Simulation summary

We ran r2SCAN on CuFNbO3 (P-1, #2) and found that its first peak position above the first inflection point is 0.6 eV.